Computed values

[RPBE] MgTi5Ga3 (P63/mcm), (10-10) surface: adsorption energy of whole H2O in RPBE = -0.54 eV